First-principles data

| compound | symmetry | case | theory | theoretical electronic band gap [eV] |
|---|---|---|---|---|
| V2AtBr5 | C2 | - | hybrid DFT (HSE06) | 1.9 |
| Sc3Y2Ga2N7 | R3m, rhombohedral | cell parameters taken from Sc3In2Ga2N7 | DFT (PBEsol) | 0.3 |
| YHfTaO6 | Pna21 | - | hybrid DFT (HSE06) | 6.0 |
| Ce6BiS12 | R-3 | - | hybrid DFT (HSE06) | 0.0 |
| C18H18SiSn | P-1, triclinic | - | hybrid DFT (HSE06) | 5.0 |
| FeIr6Cu | P4/mmm, tetragonal | cell parameters taken from FePt6Cu | PBEsol+DMFT | 0.0 |
| Pb8Ti8O23 | Pmm2 | - | DFT (r2SCAN) | 0.7 |
| Cu2HfSeS2 | C2/m, monoclinic | - | hybrid DFT (HSE06) | 1.1 |